Calculations on P63/mmc Sm(0001) on I4/mcm Cr5B3(101) with r2SCAN+rVV10 yield a work of separation of 3.79 J/m², a shortest distance across of 2.47 Å and a contact potential of -1.50 eV.

In the lab, Sb2Te3 (R-3m) shows a thermal conductivity of 4 W/(m K) (in the basal plane, bulk, approximate). With r2SCAN+rVV10, we obtain for Sb₂Te₃ in No. 12 (temperature: 300) a lattice thermal conductivity in its best direction at 300 K by the Boltzmann equation in r2SCAN of 1.90 W/(m K), a mean lattice thermal conductivity with one isotope of each element at 300 K by the Boltzmann equation in r2SCAN of 1.21 W/(m K), a share of the heat-carrying phonons' scattering that is by four-phonon collisions at 300 K by the Boltzmann equation in r2SCAN of 8.3 %, a free path beyond which half of the heat is carried at 300 K by the Boltzmann equation in r2SCAN of 18.7 nm, a lattice thermal conductivity along a at 300 K by the Boltzmann equation in r2SCAN of 0.66 W/(m K) and a lattice thermal conductivity along b at 300 K by the Boltzmann equation in r2SCAN of 1.90 W/(m K).